First-principles data

[r²SCAN+U] LiCr2O4 (P4122): unit-cell volume = 271.6 Å³, number of atoms in the cell = 28
[PET-OMat-S (machine-learned potential)] RuTiTaO6 (P42nm): unit-cell volume (18 atoms) = 202.2 Å³
[DFT (PBEsol)] In2Ga2PSb3 (Amm2, No. 38): unit-cell volume = 466.6 Å³, number of atoms in the cell = 16
[DFT (r2SCAN)] SrCaCd2O4 (Cmmm, No. 65): unit-cell volume (16 atoms) = 226.4 Å³
[r²SCAN+rVV10] Ba3Dy2Ag2O5Te2 (Cmc2_1, No. 36): unit-cell volume (Z = 4) = 1174 Å³
[DFT (r2SCAN)] Hf2GeO6 (I4_1/a, No. 88): unit-cell volume = 766.8 Å³, number of atoms in the cell = 72
[DFT (LDA)] SnSi5 (P-3m1, No. 164): unit-cell volume (12 atoms) = 255.7 Å³, volume per atom = 21.31 Å³
[DFT (PBEsol)] PbSiC2 (P3m1): unit-cell volume = 168.1 Å³, number of atoms in the cell = 12, volume per atom = 14.01 Å³
[MACE-MPA-0 (machine-learned potential)] huntite-type YGa3B4O12: unit-cell volume (hexagonal axes) = 594.3 Å³, number of atoms in the cell = 60, volume per atom = 9.904 Å³
[DFT (r2SCAN)] Fe2Pd3CuZn2Al4 (P-3m1, No. 164): unit-cell volume = 160.2 Å³, number of atoms in the cell = 12
[DFT (PBEsol)] Mg3Zn2CdTe6 (P31m): unit-cell volume (12 atoms) = 378.9 Å³, volume per atom = 31.58 Å³
[DFT (PBEsol)] Cd2Zn3S3Se2 (R3m, No. 160): unit-cell volume (hexagonal axes, 30 atoms) = 675.3 Å³
[revTPSS] BAlAs2 (Pmn2_1, No. 31): unit-cell volume = 143.6 Å³, number of formula units Z = 2
[DFT (r2SCAN)] HfCu4In (F-43m, No. 216): unit-cell volume = 344.9 Å³, number of atoms in the cell = 24
[DFT (PBEsol)] CsRbPdBr5Cl (Imm2, No. 44): unit-cell volume (18 atoms) = 559.4 Å³
[DFT (PBE)] Zr3Si3N8 (R-3m, No. 166): unit-cell volume (hexagonal axes) = 469.8 Å³, number of formula units Z = 3